First-principles data

crystal  symmetry  case  theory  remark  result
Pd2Ni3  Pm  -  MS1  -  magnetic moment 0.68 μ_B/atom
Cu₂AgZn  Pmmn  -  r2SCAN  -  L* 93; CIELAB a* 0.00; CIELAB yellow-blue coordinate b* 14; CIELAB chroma C* 14
Rb2AsOF5  I4mm  -0.5% biaxial strain in the (110) plane  r2SCAN  -  static dielectric constant κ 4.9
LuCrCoSi₂  P4/nmm  j: 0.72, double counting: fixed, bands: pbesol, kelvin: 600  PBEsol+DMFT at 600 K with J = 0.72 eV and a fixed double counting  -  magnetic-ion contribution to the states at the poorer edge of the DMFT gap (0 if there is no gap or a wide band sets it) 0.00 %
Ti₄GaGeN₂  P6̄m2  -  r2SCAN  -  lattice parameter along the a axis 3.007 Å; unit-cell parameter c 13.09 Å; density 5.865 g cm⁻³; mean nearest-neighbour (NN) spacing 2.246 Å
Fe₂Rh₅Ge  Pbam  -  r2SCAN  -  worst-axis ρ0λ 24.6 ×10⁻¹⁶ Ω m²; transport spin polarization Pt 43 %
PdAu  Pm3̄m  -  r2SCAN  -  palladium 4d density of states at the Fermi energy per eV per palladium atom 0.74; gold 5d density of states at the Fermi energy per eV per gold atom 0.34
LaRh₂Sn  P6₃/mmc  -  r2SCAN  -  modulus of rigidity (G) 32.6 GPa; Young's modulus E 87.3 GPa; Poisson's ratio 0.34; density 9.10 g cm⁻³; hydrostatic bulk modulus 89.2 GPa; A^U 0.23
V₃Si₂O₈  Pc  -  r²SCAN+U  -  root-mean-square displacement of V along one axis at 0 K 0.038 Å; root-mean-square displacement of Si along one axis at 0 K 0.039 Å; root-mean-square displacement of O along one axis at 0 K 0.051 Å
GaSbO₄  Cmmm  temp. 300 K  r2SCAN  -  lattice contribution to the thermal conductivity parallel to a 37 W/m-K; lattice contribution to the b-axis thermal conductivity 19 W/m-K; κL along c 44 W/m-K
rhombohedral Sb₂Te₂Se (0001)/cubic GaAs (110) heterojunction, lattice match 3  -  -  r²SCAN+rVV10 with HSE06 band edges  -  valence band offset Ev(Sb₂Te₂Se) − Ev(GaAs) 0.440 eV; conduction band offset Ec(Sb₂Te₂Se) − Ec(GaAs) -0.659 eV
C₁₂H₃₈B₄N₂O₆  P1̄  -  r²SCAN+rVV10  -  elastic constant C24 -1.7 GPa; elastic constant C25 0.1 GPa; elastic constant C26 -2.0 GPa; elastic constant C34 -1.0 GPa; elastic constant C35 0.2 GPa; elastic constant C36 0.7 GPa
LaZnAl₁₁O₁₉  P6₃mc  -  r2SCAN  -  frequency of the highest polar LO mode 881 cm⁻¹
Y₃AgAl₃Sn₂  P6̄2m  -  r2SCAN  -  average QTAIM charge of Y 1.56 e; average QTAIM charge of Ag -1.82 e; average QTAIM charge of Al 0.35 e; average QTAIM charge of Sn -1.95 e
zinc-blende InSb  F-43m  -  HSE06 with spin–orbit coupling  -  intrinsic carrier concentration at 300 K 5.1e+16 cm^-3; intrinsic carrier concentration at 600 K 4.9e+17 cm^-3; intrinsic carrier concentration at 900 K 1.7e+18 cm^-3
rhombohedral InGaZnO₄ (112̄0) covered by tetragonal V₃B₂ (100)  -  -  r²SCAN+rVV10 with HSE06 band edges  this method failed a lab check: a barrier's change between two metals on one substrate  Schottky barrier to the conduction band -0.03 eV; Schottky barrier to the valence band 3.02 eV
K₃Ag₂NiBr₉  P2₁/m  -  r²SCAN+U+rVV10  -  magnetic moment 0.00 μ_B/atom
PtAs₂  C2/c  -  PBEsol  -  conduction-band effective mass 0.12 m0
Bi₂ZnS₄  C2/m  -  r2SCAN  -  conduction-band effective mass 0.36 m0
Ba₂HfZrO₆  Fm3̄m  temp. 600 K  r2SCAN  -  median free path of the heat carriers 1.8 nm; median speed of heat-carrying phonons 2.9 km s⁻¹; median phonon lifetime (heat-carrying modes) 0.77 ps
Ca₅Bi₃F  I4/mcm  native F interstitial (Fᵢ)  HSE06  -  charge-state transition level (0/1−) referenced to the VBM 0.00 eV; charge-state transition level (0/1−) under the CBM 0.42 eV
FrK₂PdF₅  P4/mbm  -  r2SCAN  -  magnetic moment 0.00 μ_B/atom
C20H12ClO2PS  P-1  -  HSE06  -  calculated minimum direct band gap 3.45 eV; bandgap calculated with spin–orbit coupling (SOC) 3.45 eV
Mg2SeS  R-3m  (10-17) surface, ending in half a plane of S over Mg, from the bulk band edges  HSE06  -  surface ionization energy 5.99 eV